With r2SCAN+rVV10, we obtain for orthorhombic Bi₂OSCl₂ (Pmc2₁) an E_hull of 77 meV per atom, an energy of cohesion of 3.36 eV/atom, a theoretical density of 6.70 g/cm³ and a formation enthalpy with spin-orbit coupling of -0.958 eV/atom.
Calculations on Na in an interstitial position in amorphous O₀.₆₆₆₇Te₀.₃₃₃₃ (average over sites, Fermi level at the valence band maximum, chemical potential of Na set to bcc metal) with DFT-r2SCAN (remark: the same calculation in HSE06 failed its lab check; a learned potential made the glass) yield a defect formation energy E_f in the +1 charge state of -3.33 eV and a defect formation energy E_f in the 0 charge state of -0.81 eV.
Calculations on orthorhombic V₂Pb₃SrO₈ (Amm2) with v2-sregTM yield a net magnetic moment μ of 0.14 μ_B/atom.
Calculations on Y12Co6Sn (Im-3) with DFT-r2SCAN (remark: metallic, and in good metals electrons carry most of the heat) yield a B/G ratio of 1.58, a longitudinal speed of sound of 4.29 km/s, a v_t of 2.51 km/s, an average speed of sound of 2.79 km/s, a θ_Debye of 287 K and a lower limit of lattice thermal conductivity of 0.62 W m-1 K-1.